DFT results

1. FeCl2 (C2/m), element: Fe: r2SCAN+U+V average Hubbard interaction ⟨U⟩ by the linear-response (LR) method at the r2SCAN level 4.84 eV, average metal–ligand intersite Hubbard V from linear response (r2SCAN) 0.01 eV